Calculated properties

| Formula | Symmetry | System | Method | Cleavage energy [meV/Å^2] | Mean tensile surface stress (τ11 + τ22)/2 [N/m] |
|---|---|---|---|---|---|
| GaSiSe(0001) surface | R3̄m | top layer Se, then Ga | r2SCAN+rVV10 | 16.5 | 0.1 |